First-principles data

Crystal; Space group; Case; Theory; Remark; Result; lab value
Nb2Ru7Al5; P2/m; neutral vacant Ru site (VRu) (site 1 of 4), 28-atom supercell; r2SCAN; doubtful: the average over energy may be far from the value at the Fermi level itself, and can even change the other way; DOS within ~0.4 eV of E_F 0.405 states/eV per atom; -
Mn3FeNi12; Cmmm; neutral vacant Mn site (VMn) (site 1 of 2), 32-atom supercell; HISS; doubtful: the cells may be in different spin or electronic states, so their differences needn't come from the stated change; "DOS within ~0.4 eV of E_F 0.285 states/eV per atom; degree of spin polarisation around E_F -35.33 %; net magnetic moment of the simulation cell (spin only) 45.12 μB; largest local magnetic moment (spin contribution) 4.062 μB"; -
ScPtGe; Pnma; -; r²SCAN-L; -; DOS within ~0.4 eV of E_F 0.404 states/eV per atom; -
Au2SnBi2; P21/m; -; PBEsol+D3; -; DOS within ~0.4 eV of E_F 0.418 states/eV per atom; -
Ti4CoAg8Al3; P4/mmm; at 8 gigapascals; HSEsol; -; "DOS within ~0.4 eV of E_F 0.372 states/eV per atom; degree of spin polarisation around E_F 7.73 %; largest local magnetic moment (spin contribution) 2.011 μB"; -
orthorhombic lanthanum titanium trioxide; Pnma; [010], [001] shear strain component = +6.75%; optB88-vdW; -; DOS within ~0.4 eV of E_F 0.478 states/eV per atom; -
Rh6MnCuGa8; I4/mmm; -; PBEsol; -; "DOS within ~0.4 eV of E_F 0.419 states/eV per atom; degree of spin polarisation around E_F -5.11 %; largest local magnetic moment (spin contribution) 2.321 μB"; -
Zr3MoRh2; P-3m1; Au-for-Rh substitution (AuRh) (site 1 of 3), site fraction 1/12; r²SCAN+SOC; -; DOS within ~0.4 eV of E_F 0.559 states/eV per atom; -
Th3P4-type Np3As4; I-43d; -; MS-PBEl; -; "DOS within ~0.4 eV of E_F 1.958 states/eV per atom; degree of spin polarisation around E_F 87.38 %; largest local magnetic moment (spin contribution) 3.140 μB"; ordered moment = 1.74 μB (Th3P4 type, for Np)
Hf2NbCr2N5; R3m; -; PBEsol; -; "DOS within ~0.4 eV of E_F 0.422 states/eV per atom; degree of spin polarisation around E_F 12.05 %; largest local magnetic moment (spin contribution) 2.066 μB"; -
Pt2Al3; P-3m1; Bi-for-Pt substitution (BiPt), site fraction 1/12; AM05; -; DOS within ~0.4 eV of E_F 0.247 states/eV per atom; -
AuCu2InS4; I-42m; neutral vacant Cu site (VCu), 32-atom supercell; rev-vdW-DF2; doubtful: the average over energy may be far from the value at the Fermi level itself, and can even change the other way; DOS within ~0.4 eV of E_F 0.622 states/eV per atom; -
Ti6CSb2; P-62m; Si-for-C substitution (SiC), site fraction 1/6; HSE06; -; DOS within ~0.4 eV of E_F 0.559 states/eV per atom; -
NbAu; P4/mmm; -; r²SCAN+SOC; -; DOS within ~0.4 eV of E_F 0.793 states/eV per atom; -
AlB2-type VB2; P6/mmm; -; r²SCAN+SOC; -; DOS within ~0.4 eV of E_F 0.372 states/eV per atom; -
Sr2Mg6Sn3; P-62m; -; PBEsol; -; "DOS within ~0.4 eV of E_F 0.342 states/eV per atom; shear modulus (VRH average) 23.68 GPa; polycrystalline Young's modulus (Hill) 58.55 GPa; elastic tensor component C11 70.26 GPa; elastic tensor component C12 26.49 GPa; elastic tensor component C13 14.89 GPa"; -